Simulation summary

[r²SCAN+rVV10 with HSE06 band edges] cubic InP [F-43m], Si_{P}: (0/−1) charge transition level above the VBM = 0.19 eV, (0/−1) charge transition level below the CBM = 1.22 eV; vs observed: InP (F-43m): defect level above the valence band = 0.03 eV (for Si, acceptor), defect level above the valence band = 31 meV (for Si, acceptor, approximate, deduced from luminescence)
[r²SCAN with HSE06 band edges] orthorhombic Ba2Ga6O11 [Pnnm], Ga_{i}: (+3/+1) charge transition level above the VBM = 2.71 eV, (+3/+1) charge transition level below the CBM = 1.83 eV, (+1/0) charge transition level above the VBM = 4.06 eV